DFT results

tetragonal Rh2SnTi (space group I4/mmm, No. 139); BEEF-vdW; formation energy -0.7 eV per atom
monoclinic AlCs3O3 (space group P2_1/c, No. 14), (110) face, Cs-terminated, with Cs, O (out of CsO), CsO, Cs, AlO, O, AlO, Cs, O (out of CsO) and CsO beneath, from the bulk band edges; r2SCAN meta-GGA; surface electron affinity -0.4 eV
TiZn3/Si(110) contact; r2SCAN meta-GGA; interface energy 0.37 J/m²
tetragonal ZnIn2Te4 (zinc indium telluride) (space group I-42m, No. 121); r2SCAN+rVV10 shifted to the HSE06 gap; refractive index at long wavelengths 2.93; electronic permittivity 8.60; refractive index at 589 nm 3.45; birefringence at long wavelengths 0.061; birefringence at 589 nm 0.194; onset of direct absorption at 1 per μm 1.51 eV
YScPd2 (space group Fm-3m), neutral Sc vacancy, 32-atom cell, from the pure elements; DFT (PBEsol); formation energy 1.7 eV
GaN/Si0.7Ca0.3O1.7 interface; r2SCAN with hybrid band edges (remark: a learned potential made the glass; this method failed a lab check: barrier for electrons); electron barrier 3.05 eV
orthorhombic AlCu8Si2 (space group Immm, No. 71); r2SCAN meta-GGA; width of hyperbolic range 0.00 eV; mean interband ε2 from 800 to 2500 nm 39
triclinic Al8Be7N24ReSi8 (space group P1, No. 1); r2SCAN meta-GGA; largest atomic moment 0.28 μB; magnetisation 0.00 T; lead of parallel spins over the best other order -2 meV per magnetic atom
SrGe7P12 (space group R-3), (10-11) surface, ending in Ge over P, from the bulk band edges; r2SCAN meta-GGA; surface electron affinity 4.0 eV
orthorhombic AlCo4Sc3 (space group Pmmm, No. 47); r2SCAN meta-GGA; plasma frequency 2.48 eV; rms Fermi velocity 3.40 ×10⁵ m/s; resistivity times mean free path 28.9 ×10⁻¹⁶ Ω m²; lowest plasma frequency 2.30 eV; highest plasma frequency 2.81 eV; resistivity times mean free path along best axis 21.7 ×10⁻¹⁶ Ω m²
orthorhombic LiTe3TlU (space group Cmcm, No. 63); r2SCAN+rVV10; largest spin moment within a sphere 2.18 μB; best other order less best altermagnet -18 meV per magnetic atom
monoclinic La6Ru2Zn (space group C2/m, No. 12); r2SCAN meta-GGA; mean Bader basin volume (La) 29.4 Å³; mean Bader basin volume (Ru) 26.4 Å³; mean Bader basin volume (Zn) 35.4 Å³
rhombohedral Bi2InTe4 (space group R-3m, No. 166); PBEsol + SOC; superconducting gap 1.3 meV; gap spread 15 %; London penetration depth 82 nm; coherence length 33 nm; Sommerfeld coefficient with phonon enhancement 27 mJ/(K² mol of formula units); states of both spins at Fermi level 0.74 per eV per atom
triclinic Li4MnO12SnW2 (space group P1, No. 1); r2SCAN+U; site moments (Mn) 2.53 μB
ScSe (space group P-6m2); r2SCAN meta-GGA; site moments (Sc) 0.46 μB
hexagonal BaBiNa (space group P-62m, No. 189), at 300 K; r2SCAN+rVV10; frequency below which heat is carried (50%) 37 cm-1; frequency below which heat is carried (90%) 62 cm-1